Within PBEsol+DMFT, W3Ru3AgAl (Pmm2) is found to have an electronic heat capacity coefficient γ of 24.104 mJ/(mol K²).

Within PBEsol+DMFT, trigonal VTaCTe2 (P3m1, no. 156) (on the lattice of VTaCSe2) is found to have an electronic heat capacity coefficient γ of 4.175 mJ/(mol K²).

Within PBEsol+DMFT, Y2ScRh3 (P4/mmm) is found to have an electronic heat capacity coefficient γ of 7.608 mJ/(mol K²).

tetragonal TiIr4Al5 (P4/mmm, no. 123) was studied in PBEsol+DMFT, where its electronic heat capacity coefficient γ equals 8.90 mJ/(mol K²).

Within PBEsol+DMFT, orthorhombic BaSrRu2O6 (Imm2, no. 44) is found to have an electronic heat capacity coefficient γ of 70.20 mJ/(mol K²).

tetragonal Nb2S (P4/nmm, no. 129) (+1% uniaxial strain along [110]) was studied in PBEsol+DMFT, where its electronic heat capacity coefficient γ equals 5.955 mJ/(mol K²).

AlB2-type CrB2 (P6/mmm) (-1.5% biaxial strain in the (0001) plane) was studied in PBEsol+DMFT, where its electronic heat capacity coefficient γ equals 12.894 mJ/(mol K²). Measurements on unstrained CrB2 (P6/mmm) find a Sommerfeld coefficient of 13.59 mJ/(mol K²).

Within PBEsol+DMFT, the (110) surface of Ru3PtGeSi3 (P4mm) (4.2 Å film) is found to have an electronic heat capacity coefficient γ of 12.264 mJ/(mol K²).

Within PBEsol+DMFT, tetragonal ZrTi2NbN4 (P4/mmm, no. 123) is found to have an electronic heat capacity coefficient γ of 8.776 mJ/(mol K²).

Within PBEsol+DMFT, hexagonal Ti2Cr2AlC3 (P6_3/mmc, no. 194) is found to have an electronic heat capacity coefficient γ of 17.360 mJ/(mol K²).

tetragonal Rh4NiAu (P4/mmm, no. 123) was studied in PBEsol+DMFT, where its electronic heat capacity coefficient γ equals 31.374 mJ/(mol K²).

Within PBEsol+DMFT, Ti2SnP (P63/mmc) is found to have an electronic heat capacity coefficient γ of 12.252 mJ/(mol K²).

rhombohedral LiCaRuGa3 (R3m, no. 160) was studied in PBEsol+DMFT, where its electronic heat capacity coefficient γ equals 12.378 mJ/(mol K²).

tetragonal Mn14CrCo (P4/mmm, no. 123) was studied in PBEsol+DMFT, where its electronic heat capacity coefficient γ equals 88.78 mJ/(mol K²).

orthorhombic NbAu2 (Immm, no. 71) was studied in PBEsol+DMFT, where its electronic heat capacity coefficient γ equals 4.344 mJ/(mol K²).

h-TiAl2 was studied in PBEsol+DMFT, where its electronic heat capacity coefficient γ equals 3.168 mJ/(mol K²).